{"compound": "GeN2U2", "space_group": "I4/mmm", "method": "r²SCAN", "mean atomic volume [A^3/atom]": 17.4}
{"compound": "Rb2SSe2", "space_group": "Cmc21", "method": "r2SCAN+rVV10", "ρ_calc [g cm⁻³]": 3.69, "energy above the lowest-energy combination of other phases [meV/atom]": 32, "cohesive energy per atom [eV atom⁻¹]": 2.97}